Simulation summary

formula  symmetry  functional  mean bond length at the Hf site for 8-fold coordination [Å]
HfTiNb$_8$  Cmmm, No. 65  r²SCAN  2.912